Calculated properties

| Formula | Symmetry | System | experimental value | Method | Remark | Result |
|---|---|---|---|---|---|---|
| ordered AlAs<sub>0.75</sub>Sb<sub>0.25</sub> | P3m1, #156 | neutral Al interstitial (Al<sub>i</sub>), 64-atom cell, from the pure elements | - | rMS-RPBEl | doubtful: it includes the strain energy of another functional's geometry | defect formation enthalpy ΔH<sub>f</sub> 2.81 eV |
| MoSnO<sub>2</sub> | P2/c, #13 | - | - | r2SCAN+U | - | d(log moment)/d(log volume) 0.34; modulus of hydrostatic compression 119 GPa |
| Sr<sub>3</sub>Ba<sub>2</sub>Sb<sub>4</sub> | P2<sub>1</sub>/c, #14 | (010) slab, top layer Ba, then Sr, from the bulk band edges | - | r2SCAN+rVV10 | - | surface electron affinity χ 2.15 eV |
| AcCs<sub>2</sub>F<sub>6</sub> | P-62m, #189 | - | - | DFT (r2SCAN) | - | size of the spin moment per fluorine atom with spin-orbit interaction included 0.15 μB; total m<sub>s</sub> (with SOC) 0.97 μB per formula unit |
| SnMg<sub>2</sub>Sc | P4/mmm, #123 | - | - | r2SCAN+rVV10 | - | ratio of the two largest principal plasma energies (smaller/larger) 1; solar absorptance of a flat surface 45 %; visible light transmittance of a film 200 nm thick 0.00 %; LSPR quality factor −ε′/ε″ (λ = 555 nm) 0.00; reflectance R at λ = 555 nm 52 %; difference in %R between polarizations (λ = 555 nm) 4 points |
| Au<sub>2</sub>PdF<sub>6</sub> | P-1, #2 | - | - | r2SCAN and r2SCAN+rVV10 | - | ω<sub>LO</sub>,max 616 cm⁻¹ |
| V<sub>2</sub>TaO<sub>6</sub> | P1, #1 | - | - | r2SCAN+U shifted to the HSE06 gap | - | refractive index extrapolated to infinite wavelength 2.27; optical permittivity ε<sub>opt</sub> 5.16; index of refraction at 589 nm 2.42; Δn(λ → ∞) 0.200; 589 nm birefringence 0.319; photon energy at which the direct absorption coefficient reaches 1 μm⁻¹ 2.53 eV |
| C<sub>16</sub>H<sub>15</sub>BrN<sub>2</sub>O | P-1, #2 | - | - | r2SCAN+rVV10 | - | calculated minimum direct band gap 2.89 eV |
| keatite (silicon(IV) oxide) | P4<sub>3</sub>2<sub>1</sub>2, #96 | +0.75% uniaxial strain along [001] | - | DFT (PBEsol) | - | strain energy -0.034 meV atom⁻¹; uniaxial stress (tension positive) 0.151 GPa |
| GdKO<sub>2</sub> | R-3m, #166 | - | - | DFT (r2SCAN) | - | first-neighbor distance r(Gd–O) 2.34 Å; first-neighbor distance r(K–O) 2.80 Å |
| Mg<sub>2</sub>SnF<sub>6</sub> | P-62m, #189 | +1% uniaxial strain along [0001], other dimensions held | - | DFT-LDA | - | strain energy 0.194 meV atom⁻¹; uniaxial stress (tension positive) 1.158 GPa |
| MnVB<sub>3</sub> | Cmcm, #63 | (010) slab | - | DFT (r2SCAN) | - | E<sub>surf</sub> 2.38 J/m² |
| Fe<sub>5</sub>O<sub>8</sub> | C2/m, #12 | - | - | r2SCAN+U | - | Fe 3d orbital occupancy per atom 5.7; centre of gravity of the occupied Fe 3d states with respect to the top of the valence band -5.97 eV; O 2p orbital occupancy per atom 5.1; centre of gravity of the occupied O 2p states with respect to the top of the valence band -3.34 eV |
| Sn<sub>4</sub>IrRh<sub>3</sub>La<sub>2</sub> | P-4m2, #115 | - | - | DFT (r2SCAN) | - | absorption cross section per unit volume of a small sphere in water from 400 to 700 nm 21 μm²/μm³; absorption cross section per unit volume of a small sphere in water from 700 to 1350 nm 7.1 μm²/μm³ |
| Sc3ZnC2 | P63/mmc | - | - | DFT (r2SCAN) | - | Drude plasma frequency 3.25 eV; root mean square (RMS) electron velocity on the Fermi surface 3.07 ×10⁵ m/s; ρ<sub>0λ</sub> product 20.5 ×10⁻¹⁶ Ω m²; min. plasma freq. 1.56 eV; plasma frequency along the direction where it is highest 3.83 eV; ρ<sub>0λ</sub> along the best axis 16.2 ×10⁻¹⁶ Ω m² |
| HfO<sub>2</sub> (−111) (baddeleyite type) with a K (110) overlayer | - | - | - | r2SCAN+rVV10 | this method failed a lab check: a work of adhesion's change between two substrates | separation work 0.49 J/m²; interfacial work of adhesion (bounded above by 2γ of the metal) 0.26 J/m²; contact angle (CA) 0 degrees |
| red copper oxide | Fd-3m, #227 | - | Cu2O (cubic, Pn-3m): formation enthalpy -166.7 kJ/mol (298 K) | DFT (r2SCAN) | - | heat of formation -0.27 eV/atom |
| Ag2B2TeS2Se | C2 | +1.2% biaxial strain in the (001) plane | - | RS-DDH | - | calculated lowest direct bandgap 2.220 eV |
| La2NTeF | I-4m2 | at 300 K | - | DFT (r2SCAN) | - | third-order force as a percentage of the second-order force for classical thermal displacements 15; percentage share of four-phonon interactions in the scattering of heat-conducting phonons 13; percentage contribution of tunneling to thermal conductivity 3 |
| tetragonal K2TiI2Cl4 | No. 139 | - | - | r2SCAN+rVV10 shifted to the HSE06 gap | - | calculated absorption threshold measured from the band-gap energy 0.02 eV; photon energy at which the direct absorption coefficient reaches 10 μm⁻¹ 2.68 eV; direct absorption coefficient at 589 nm 0.00 per μm; η<sub>max</sub> of an ideal 0.5 μm thick solar cell (direct transitions only) 12.6 % |
| ZrHf<sub>2</sub>N<sub>4</sub> | Cmcm, #63 | at 300 K | - | DFT (r2SCAN) | - | κ<sub>lat</sub> (a axis) 20 W m⁻¹ K⁻¹; LTC along the b-axis 9.9 W m⁻¹ K⁻¹; LTC along the c-axis 8.4 W m⁻¹ K⁻¹ |
| GaLaOS<sub>2</sub> | Pbcm, #57 | (111) slab, top layer GaS<sub>2</sub>, then O, from the bulk band edges | - | hybrid DFT (HSE06) | - | surface electron affinity χ 3.26 eV |
| magnesium boronitride | P4/mmm, #123 | - | - | DFT (r2SCAN) | - | mass-specific heat capacity at 300 K 0.993 J/(g K) |
| VInF<sub>2</sub> | R-3m, #166 | - | - | r2SCAN+U+rVV10 | - | bare intraband plasma frequency ħω_p 5.91 eV; energy of the lowest plasmon mode 5.87 eV; LSPR quality factor −ε′/ε″ (λ = 633 nm) 4.8; fraction of incident sunlight absorbed by an opaque specimen 34 %; ⟨ε<sub>2</sub>^inter⟩ (800–2500 nm) 7.7 |
| CoBa<sub>2</sub>O<sub>4</sub> | P2<sub>1</sub>/c, #14 | - | - | r2SCAN+U shifted to the HSE06 gap | - | photon energy at which the direct absorption coefficient reaches 1 μm⁻¹ 3.18 eV; calculated absorption threshold measured from the band-gap energy 0.10 eV; photon energy at which the direct absorption coefficient reaches 10 μm⁻¹ 3.39 eV; direct absorption coefficient at 589 nm 0.00 per μm; η<sub>max</sub> of an ideal 0.5 μm thick solar cell (direct transitions only) 2.9 % |
| Ga3AlN2P2 | P3m1 | +1.5% uniaxial strain along [11-20], other dimensions held | - | DFT (PBEsol) | doubtful | room-temperature resistivity 55.2 μΩ·cm |
| LuVO3 | Pnma | - | - | r2SCAN+U | - | mean atomic volume 10.9 A^3/atom |
| Mn2Pt6Zn | P42/mnm | - | - | DFT (r2SCAN) | - | density of states at the Fermi energy including spin-orbit interaction 0.53 per eV per atom; E<sub>coh</sub> (SOC) 4.81 eV/atom |
| Sc<sub>2</sub>YN<sub>3</sub> | P-3m1, #164 | neutral Sc-on-Y antisite defect (Sc<sub>Y</sub>), 24-atom cell, from the pure elements | - | PET-MAD-S 1.6 (machine-learned potential) | - | defect formation enthalpy ΔH<sub>f</sub> -0.49 eV |
| KTaP2O6(P2O7) | P212121 | Tm on K's site, in the growth that favours it most | - | r2SCAN with HSE06 band edges | further charges may be stable | formation energy (E<sub>F</sub> = E<sub>g</sub>/2) -1.19 eV |
| amorphous Si93La7 oxynitride with 63% N | - | - | - | r2SCAN+rVV10 | a learned potential made the glass | mean Born effective charge of lanthanum 3.96 e; mean Born effective charge of nitrogen -2.34 e; mean Born effective charge of oxygen -1.97 e; mean Born effective charge of silicon 3.24 e |
| IrSr<sub>3</sub> | R-3, #148 | - | - | r2SCAN+rVV10 | - | compression modulus 16 GPa |